Computed values

Be2SeS in I-42d was studied in r²SCAN, where its electronic permittivity by r2SCAN equals 5.28.

Al₂In₂LiAs₃Se₂ in #119 was studied in r²SCAN, where its electronic permittivity by r2SCAN equals 7.45.

Al2Si7C7N2 in Cmc21 was studied in r²SCAN, where its electronic permittivity by r2SCAN equals 6.01.

Ga₅AgSe₈ in #111 was studied in r²SCAN, where its electronic permittivity by r2SCAN equals 7.02.